First-principles data

Compound, Space group, Method, Remark, Result
tetradymite (Bi2Te2S), "R-3m, no. 166", r2SCAN + spin-orbit coupling, "The undoped crystal's own electrons and holes change the coefficient by 10 μV/K or more up to 10¹⁸ per cm³ at 300 K, up to 10¹⁹ at 600 K and up to 10²⁰ at 900 K, and the second set's often at heavier doping and lower temperature too. Those values, of which some even have their sign reversed, hang on the gap, and on giving electrons and holes the same relaxation time. r2SCAN usually makes a gap too narrow. HSE06 gives these bands a gap of 0.18 eV", 300 K thermoelectric power (TEP) without doping -148 μV/K
monoclinic RbAuBr3, "C2/m, no. 12", r2SCAN + spin-orbit coupling, "The undoped crystal's own electrons and holes change the coefficient by 10 μV/K or more up to 10¹⁹ per cm³ at 600 K and up to 10²⁰ at 900 K, and the second set's often at heavier doping and lower temperature too. Those values, of which some even have their sign reversed, hang on the gap, and on giving electrons and holes the same relaxation time. r2SCAN usually makes a gap too narrow. HSE06 gives these bands a gap of 0.76 eV", 300 K thermoelectric power (TEP) without doping -208 μV/K; 600 K thermoelectric power (TEP) without doping -107 μV/K; 900 K thermoelectric power (TEP) without doping -77 μV/K
Ag2HgSnTe3S, Cm, r2SCAN + spin-orbit coupling, "The undoped crystal's own electrons and holes change the coefficient by 10 μV/K or more up to 10¹⁸ per cm³ at 300 K, up to 10¹⁹ at 600 K and up to 10²⁰ at 900 K, and the second set's often at heavier doping and lower temperature too. Those values, of which some even have their sign reversed, hang on the gap, and on giving electrons and holes the same relaxation time. r2SCAN usually makes a gap too narrow. HSE06 gives these bands a gap of 0.43 eV", intrinsic thermopower along the third most conductive direction at 300 K -230 μV/K; intrinsic thermopower along the third most conductive direction at 600 K -161 μV/K; intrinsic thermopower along the third most conductive direction at 900 K -134 μV/K
wurtzite indium monophosphide, -, r2SCAN + spin-orbit coupling, -, 600 K thermoelectric power (TEP) without doping -752 μV/K; 900 K thermoelectric power (TEP) without doping -484 μV/K
tetragonal ZnGa2SiAs4, "I-42m, no. 121", r2SCAN + spin-orbit coupling, -, Seebeck coefficient S_a of the undoped material at 600 K -541 μV/K; Seebeck coefficient S_a of the undoped material at 900 K -362 μV/K; Seebeck coefficient S_c of the undoped material at 600 K -434 μV/K; Seebeck coefficient S_c of the undoped material at 900 K -249 μV/K
rhombohedral ScInSe2, "R3m, no. 160", HSE06 + spin-orbit coupling, -, 300 K thermoelectric power (TEP) without doping 108 μV/K; 600 K thermoelectric power (TEP) without doping 65 μV/K; 900 K thermoelectric power (TEP) without doping 60 μV/K